Simulation summary

r2SCAN+U predicts that tavorite VPO4F (remark: without scattering by spins) has a lattice thermal conductivity along a at 300 K by the Boltzmann equation in r2SCAN+U of 12.04 W/(m K), a lattice thermal conductivity along b at 300 K by the Boltzmann equation in r2SCAN+U of 4.94 W/(m K), a lattice thermal conductivity along c at 300 K by the Boltzmann equation in r2SCAN+U of 10.85 W/(m K), a lattice thermal conductivity in its best direction at 300 K by the Boltzmann equation in r2SCAN+U of 12.09 W/(m K) and a mean lattice thermal conductivity with one isotope of each element at 300 K by the Boltzmann equation in r2SCAN+U of 9.05 W/(m K).